Ca2Al2Hf2O9 in Pbcn, N on O's site, site 4c at 0 0.48 0.25 by r²SCAN with HSE06 band edges => transition level above valence band (+1/0) 1.55 eV, transition level below conduction band (+1/0) 5.30 eV, transition level above valence band (0/-1) 2.49 eV, transition level below conduction band (0/-1) 4.35 eV
β-NbON, niobium self-interstitial by DFT-HSE06 (remark: further charges may be stable) => transition level above valence band (+2/+1) 1.89 eV, transition level below conduction band (+2/+1) 0.87 eV
2H-MoS2 in P63/mmc, Ta on Mo's site next to a vacancy of S by DFT-HSE06 => transition level above valence band (-1/-2) 1.35 eV, transition level below conduction band (-1/-2) 0.09 eV
lanthanum zinc aluminum sulfide La3ZnAlS7 in P63, substitutional chromium on the zinc site by DFT-HSE06 => transition level above valence band (+1/0) 2.13 eV, transition level below conduction band (+1/0) 1.18 eV, transition level above valence band (0/-1) 2.24 eV, transition level below conduction band (0/-1) 1.07 eV, transition level above valence band (-1/-2) 3.28 eV, transition level below conduction band (-1/-2) 0.03 eV
amorphous Zr2Al2O7, Nb on Zr's site, mean over sites by DFT-HSE06 (remark: this method failed its lab check; a learned potential made the glass) => transition level above valence band (+1/0) 3.68 eV, transition level below conduction band (+1/0) 1.59 eV, transition level above valence band (0/-1) 4.48 eV, transition level below conduction band (0/-1) 0.79 eV
LiNbO3-type ZnSnO3 in R3c, substitutional antimony on the tin site by DFT-HSE06 => transition level above valence band (+1/0) 3.13 eV, transition level below conduction band (+1/0) 0.01 eV
AgCuInGaTe4 in I-4, F on Te's site by DFT-HSE06 => transition level above valence band (+1/-1) 0.64 eV, transition level below conduction band (+1/-1) 0.47 eV
orthoenstatite MgSiO3, hydrogen in an interstitial position by DD-RSH-CAM => transition level above valence band (+1/-1) 6.34 eV, transition level below conduction band (+1/-1) 2.88 eV
ferroelectric orthorhombic HfO2, scandium–scandium defect pair (Sc_Hf–Sc_Hf) by PBE0 => transition level above valence band (0/-2) 1.70 eV
ordered Mg0.2Hg0.8Se in I-4m2, vacant selenium site, Wyckoff position 2c at (0, 0.5, 0.25) by r²SCAN+rVV10 with HSE06 band edges => transition level above valence band (+2/+1) 0.41 eV, transition level below conduction band (+2/+1) 0.01 eV, transition level above valence band (+1/0) 0.41 eV, transition level below conduction band (+1/0) 0.00 eV
high-temperature GeSe2, substitutional bromine on the selenium site, Wyck. 4e, frac. coords [0.23, 0.12, 0.9] by DFT-HSE06 (remark: further charges may be stable) => transition level above valence band (+1/-1) 1.50 eV, transition level below conduction band (+1/-1) 1.02 eV
strontium zinc arsenide Sr2Zn2As3 in C2/m, substitutional carbon on the arsenic site, 4i position, fractional coordinates 0.11, 0, 0.96 by r²SCAN with HSE06 band edges => transition level above valence band (0/-1) 0.02 eV, transition level below conduction band (0/-1) 0.64 eV
mercury cadmium selenide Hg2CdSe3 in Cc, vacant selenium site, 4a site at (0.37, 0.42, 0.12) by r²SCAN+rVV10 with HSE06 band edges (remark: further charges may be stable) => transition level above valence band (+2/+1) 0.36 eV, transition level below conduction band (+2/+1) 0.01 eV, transition level above valence band (+1/0) 0.37 eV, transition level below conduction band (+1/0) 0.00 eV
Sr2GaNbO6 in I4/m, La on Sr's site by r²SCAN with HSE06 band edges (remark: further charges may be stable) => transition level above valence band (+1/0) 4.23 eV, transition level below conduction band (+1/0) 0.73 eV
BaB2Se4 in Cc, barium self-interstitial by DFT-HSE06 (remark: further charges may be stable) => transition level above valence band (+2/+1) 2.10 eV, transition level below conduction band (+2/+1) 0.83 eV
Cd2(SO4)(OH)2 in C2/c, N on O's site, site 8f at 0.11 0.42 0.41 by DFT-HSE06 => transition level above valence band (+1/0) 0.77 eV, transition level below conduction band (+1/0) 3.80 eV, transition level above valence band (0/-1) 2.34 eV, transition level below conduction band (0/-1) 2.24 eV
yttrium scandium indium selenide YSc2In3Se6 in C2/m, vacant indium site, 4h position, fractional coordinates 0, 0.16, 0.5 by DFT-HSE06 => transition level above valence band (0/-1) 0.00 eV, transition level below conduction band (0/-1) 0.73 eV
Cd2SnGeP4 in I-4, vacant tin site by r²SCAN with HSE06 band edges (remark: further charges may be stable) => transition level above valence band (+2/0) 0.40 eV, transition level below conduction band (+2/0) 1.00 eV
ordered Cd0.5Zn0.5Te in Cm, tellurium on the zinc site, 2a site at (0.75, 0, 0.42) by DFT-HSE06 => transition level above valence band (+2/+1) 0.07 eV, transition level below conduction band (+2/+1) 1.77 eV, transition level above valence band (+1/0) 0.44 eV, transition level below conduction band (+1/0) 1.40 eV, transition level above valence band (0/-1) 1.13 eV, transition level below conduction band (0/-1) 0.71 eV
polar orthorhombic ZrO2, substitutional sodium on the zirconium site by DD-RSH-CAM => transition level above valence band (0/-1) 1.70 eV, transition level below conduction band (0/-1) 4.74 eV, transition level above valence band (-1/-3) 2.18 eV, transition level below conduction band (-1/-3) 4.27 eV
wurtzite AlN in P63mc, Ga on Al's site next to Ti on Al's site by DFT-r2SCAN => transition level above valence band (+1/0) 3.27 eV, transition level above valence band (0/-1) 4.42 eV
gallium aluminum arsenide GaAl2As3 in Cc, vacant arsenic site, 4a site at (0.37, 0.42, 0.12) by DFT-HSE06 => transition level above valence band (+3/+1) 0.26 eV, transition level below conduction band (+3/+1) 1.81 eV, transition level above valence band (+1/0) 1.02 eV, transition level below conduction band (+1/0) 1.06 eV, transition level above valence band (0/-1) 1.02 eV, transition level below conduction band (0/-1) 1.06 eV
Mg2CdSeS2 in Cmc21, Cd vacancy by DD-RSH-CAM => transition level above valence band (0/-1) 1.96 eV, transition level below conduction band (0/-1) 2.32 eV, transition level above valence band (-1/-2) 2.14 eV, transition level below conduction band (-1/-2) 2.14 eV
Si, sulfur–platinum defect pair (S_Si–Pt_Si) by DFT-r2SCAN => transition level above valence band (+2/+1) 0.13 eV, transition level above valence band (+1/0) 0.49 eV, transition level above valence band (0/-2) 0.85 eV